Simulation summary

crystal  space group  system  functional  electronic heat capacity coefficient γ [mJ/(mol K²)]
Cu1 Nb2 O6  -  film, in (100) orientation,, around 11 Å in thickness, indices relative to the ordered structure's axes, outermost O exchanged for S  PBEsol+DMFT  8.487
Co6 In1 Sb1  P4/mmm  -  PBEsol+DMFT  238.80
Co4 Ni1  Immm  -  PBEsol+DMFT  68.70
Zr6AlCrO2  Amm2  -  PBEsol+DMFT  20.32
Ni2 Pt3  C2/m  -  PBEsol+DMFT  34.975
Au4 Nb1  I4/m  -  PBEsol+DMFT  15.115
Ir2 Lu1 Ti2  I4/mmm  -  PBEsol+DMFT  12.695
FeSi-type CrSi  -  -  PBEsol+DMFT  9.074
Ge2 La1 Ru2 (100)  I4/mmm  d_slab = 4.3 Å  PBEsol+DMFT  22.065
Al2 Ni1 Pt1 (110)  Fm-3m  d_slab = 4.2 Å  PBEsol+DMFT  7.988
Al4 Pt1 Rh3  Pmmm  under 3 GPa  PBEsol+DMFT  4.800
Ag1 Pd1  Fd-3m  -  PBEsol+DMFT  1.912